Calculated properties

| Compound | Space group | Theory | Result |
|---|---|---|---|
| NdAl2Ge2 | P-3m1, #164 | r2SCAN | average volume of neodymium atoms by Bader partitioning 21.4 Å3; average volume of aluminum atoms by Bader partitioning 9.5 Å3; average volume of germanium atoms by Bader partitioning 34.1 Å3 |
| MnTi3V2(PO4)6 | R3 | r²SCAN+U | total magnetic moment per atom 0.03 μ_B/atom |
| Tl2Ti(IO3)6 | R-3 | r2SCAN | average volume of thallium atoms by Bader partitioning 28.1 Å3; average volume of titanium atoms by Bader partitioning 6.9 Å3; average volume of iodine atoms by Bader partitioning 16.5 Å3; average volume of oxygen atoms by Bader partitioning 15.1 Å3 |
| MgLa2N2 | I4/mmm | PBEsol | electron-phonon resistivity at 300 K 51.8 μΩ cm |
| CsTiCl5 | Imm2 | HSE06 | calculated band gap 3.87 eV |
| C5H11Cl2N3 | P2_1, #4 | r²SCAN+rVV10 | G 6.9 GPa; Young's modulus 18.1 GPa; Poisson's ratio ν 0.32; crystal density 1.49 g/cc; K 15.5 GPa; universal anisotropy index A^U 1.2 |
| LaNiAgGa2 | P4/nmm | r2SCAN | modulus of the nickel nuclear quadrupole coupling e²Qq/h 3.53 MHz; highest Ni NQR frequency 1.77 MHz; silver electric field gradient (Vzz) -2.56 ×10²¹ V/m²; η of the EFG at Ag 0.00 |
| SiP (silicon monophosphide) | R3m, #160 | r²SCAN+rVV10 | area-normalized exfoliation energy 16.9 meV Å⁻²; E_exfoliation 45 meV/atom; single-layer ionisation potential 6.20 eV; depth of the monolayer conduction band minimum below the vacuum level 4.53 eV |
| Cs2U3O8(TeO3)2 | P-1, #2 | r2SCAN | energy spacing of the two uppermost valence bands 0.30 eV |
| Ba2FeAuN | P4/mmm | r2SCAN | formation enthalpy -0.54 eV per atom |
| B2AsP | P-42c | r2SCAN | lattice thermal conductivity along the most conductive direction at 300 K (BTE, r2SCAN) 274.48 W/mK |
| Fe3Al2Si | P-3m1, #164 | r2SCAN | atomic volume 11.2 Å^3/atom |